- monoclinic Cu3Al2InO6 (copper aluminum indium oxide) (C2/m): DFT (PBEsol) average high-frequency dielectric constant 5.552, orientation-averaged linear thermal expansion coefficient α_L(300 K) 5.590 10⁻⁶/K, Grüneisen γ(300 K) 0.930, C_p(300 K) 225.6 J/(mol K), entropy S at T = 298.15 K 231.7 J/(mol K), static refractive index n(0) averaged over directions 2.356
- cubic BaPb3F8 (barium lead fluoride) (Pm-3m): DFT (PBEsol) average high-frequency dielectric constant 3.133, C_p(300 K) 299.6 J/(mol K), entropy S at T = 298.15 K 430.9 J/(mol K), static refractive index n(0) averaged over directions 1.770, birefringence n_∥ − n_⊥ relative to the optic axis 0.000
- monoclinic ordered MgTe0.25Se0.75 (Cm): DFT (PBEsol) average high-frequency dielectric constant 5.010, orientation-averaged linear thermal expansion coefficient α_L(300 K) 3.675 10⁻⁶/K, Grüneisen γ(300 K) 0.352, C_p(300 K) 46.36 J/(mol K), entropy S at T = 298.15 K 70.06 J/(mol K), static refractive index n(0) averaged over directions 2.238
- rock-salt barium sulphide (BaS) (Fm-3m), 1 GPa: DFT-LDA average high-frequency dielectric constant 5.216, orientation-averaged linear thermal expansion coefficient α_L(300 K) 10.36 10⁻⁶/K, Grüneisen γ(300 K) 1.324, C_p(300 K) 48.42 J/(mol K), entropy S at T = 298.15 K 76.04 J/(mol K), static refractive index n(0) averaged over directions 2.284; vs lab value: BaS (Fm-3m) at ambient pressure: heat capacity = 49.37 J/(mol K) (298 K), standard entropy = 18.7 cal/(mol K) (298.15 K, low-temperature calorimetry), refractive index = 2.155 (at 589 nm, 298 K); BaS (cubic, Fm-3m) at ambient pressure: linear thermal expansion coefficient = 12 10⁻⁶/K (298 to 1273 K); BaS (rock-salt, Fm-3m) at ambient pressure: electronic permittivity = 4.64
- cubic ordered Cs0.75Rb0.25F (Pm-3m): DFT (PBEsol) average high-frequency dielectric constant 2.351, orientation-averaged linear thermal expansion coefficient α_L(300 K) 36.88 10⁻⁶/K, Grüneisen γ(300 K) 1.858, C_p(300 K) 51.52 J/(mol K), entropy S at T = 298.15 K 91.16 J/(mol K), static refractive index n(0) averaged over directions 1.533
- tetragonal BaSrMo2O8 (barium strontium molybdenum oxide) (I-4): DFT (PBEsol) average high-frequency dielectric constant 3.715, orientation-averaged linear thermal expansion coefficient α_L(300 K) 12.97 10⁻⁶/K, Grüneisen γ(300 K) 1.243, C_p(300 K) 235.3 J/(mol K), entropy S at T = 298.15 K 288.6 J/(mol K), static refractive index n(0) averaged over directions 1.927